Calculated properties

Formula & Symmetry & Case & Functional & Calculated E$_g$^dir [eV] \\
\hline
AlGaB$_2$N$_4$ & R3m & -0.5% (0001) biaxial strain & HSE06 & 5.019 \\